Mo₄Nd₂TlLiO₁₆ (C2/c), thallium-site lead by DD-RSH-CAM (remark: further charges may be stable; 4f levels left out) -> transition level above valence band (+1/0) 3.31 eV, transition level below conduction band (+1/0) 1.44 eV
cubanite (CuFe2S3) (Pnma) by r²SCAN -> hole mass (along c) 1.3 m_e, hole mass (along a) 1.6 m_e, hole mass (along b) 2.1 m_e
C7H12N2O3 (P-1) by r2SCAN+rVV10 -> shear modulus 3.9 GPa, Young's modulus 10.7 GPa, Poisson ratio 0.38, density 1.44 g/cm³, hydrostatic bulk modulus 14.0 GPa, universal anisotropy index 3.2
Ta3Ag (Cmmm) by PET-OMat-S (machine-learned potential) -> volume 18 Å³ per atom
Ag₅PtMg₆ (Cmmm) by r²SCAN -> plasma frequency 7.25 eV, rms Fermi velocity 11.2 ×10⁵ m/s, resistivity times mean free path 10.9 ×10⁻¹⁶ Ω m², lowest plasma frequency 6.95 eV, highest plasma frequency 7.52 eV, resistivity times mean free path along best axis 10.1 ×10⁻¹⁶ Ω m²
Fd-3m MgCu2(111) on Fm-3m GeTe(111) by r2SCAN+rVV10 (remark: this method failed a lab check: work of separation) -> work of separation 1.52 J/m²
NiRhNb₆ (Pm-3) by v2-sregTM -> density of states within about 0.4 eV of the Fermi level 0.972 states/eV per atom
NH4GaF4 (I4/mcm), holes by r2SCAN + SOC (remark: The holes are so heavy that they may hop rather than move in bands, which the calculation assumes) -> Seebeck coefficient at 900 K (doping 1e+18 per cm³) 909 μV/K, Seebeck coefficient at 900 K (doping 1e+19 per cm³) 710 μV/K, Seebeck coefficient at 900 K (doping 1e+20 per cm³) 512 μV/K, Seebeck coefficient at 900 K (doping 1e+21 per cm³) 314 μV/K
TcAcBaN₄ (P2₁/m) by r²SCAN -> mean Bader basin volume (Ba) 26.9 Å³, mean Bader basin volume (Ac) 22.7 Å³, mean Bader basin volume (Tc) 11.6 Å³, mean Bader basin volume (N) 18.5 Å³
Ca2ScAg2 (P4/mbm) by r²SCAN -> electrons per atom (filled shells, Sc 3d) 1.8, band centre from the Fermi level (filled shells, Sc 3d) -0.92 eV, electrons per atom (filled shells, Ag 4d) 9.9, band centre from the Fermi level (filled shells, Ag 4d) -5.22 eV
melt-quenched amorphous Si₀.₄₆Ge₀.₂₉Al₀.₁₃B₀.₁₂O₁.₈₇₅ by r2SCAN+rVV10 (remark: a learned potential made the glass) -> harmonic heat capacity (100 K) 0.254 J/(g K), harmonic heat capacity (150 K) 0.382 J/(g K), harmonic heat capacity (200 K) 0.488 J/(g K), harmonic heat capacity (250 K) 0.576 J/(g K), harmonic heat capacity (300 K) 0.649 J/(g K), harmonic heat capacity (400 K) 0.759 J/(g K)
AlRbF₄ (Pmmn) by r²SCAN -> highest phonon frequency 788 cm-1, highest longitudinal phonon frequency at gamma 784 cm-1, mean phonon frequency 304 cm-1, Debye temperature of the mean phonon frequency 582 K, widest phonon gap 0 cm-1, zero point energy 56.5 meV/atom
Zn₆CdSe₇ (R3m), neutral selenium-site vacancy (site 4 of 7), periodic cell with 42 atoms by HISS -> computed widest gap near the Fermi level 2.165 eV, computed gap between filled and empty levels 2.165 eV
OsLi₅O₅ (C2/m) by HSE -> computed band gap 2.7 eV
C8H7CoN3OS2 (P-1) by r2SCAN+rVV10 -> elastic constant (C44) 4.5 GPa, elastic constant (C55) 5.0 GPa, elastic constant (C66) 8.0 GPa, elastic constant (C14) -1.0 GPa, elastic constant (C15) 4.4 GPa, elastic constant (C16) -6.5 GPa
GaSnAgF₆ (P3) by TASK (remark: doubtful) -> mean electron mass 0.95 electron masses
RuMn₃Nb₄ (Pmmm) by r²SCAN -> reflectance (450 nm) 61 %, reflectance (550 nm) 63 %, reflectance (633 nm) 61 %, reflectance (650 nm) 61 %
GaIrSc₂ (Fm-3m) by r²SCAN -> mean Bader charge (Sc) 1.56 e, mean Bader charge (Ir) -2.30 e, mean Bader charge (Ga) -0.82 e
I4/mmm In(001)/P-1 HfZrO₄(001) [baddeleyite (001)] contact by r2SCAN+rVV10 with HSE06 band edges (remark: this method failed a lab check: a barrier's change between two metals on one substrate) -> electron barrier 1.20 eV, hole barrier 4.17 eV
PdCuP₂O₇ (C2/c) by r2SCAN shifted to the HSE06 gap -> refractive index at long wavelengths 1.82, electronic permittivity 3.31, refractive index at 589 nm 1.87, birefringence at long wavelengths 0.091, birefringence at 589 nm 0.107, Abbe number 21
cuprite (Cu₂O), [110]–[001] shear strain: +3% by r²SCAN -> computed smallest direct gap 0.769 eV [lab value: unstrained Cu2O (Pn-3m): band gap = 2.0 eV (bulk)]
ordered Ba₀.₂₅Sr₀.₇₅Ag (Pm) by r²SCAN -> computed band gap 0.0 eV
Pd5AuIn4 (P4/mmm) by r²SCAN -> interband ε2 (3 eV) 7.6, interband ε2 (5 eV) 6.4
Be₂ZnS₃ (Fdd2) by r²SCAN -> volume 16 Å³ per atom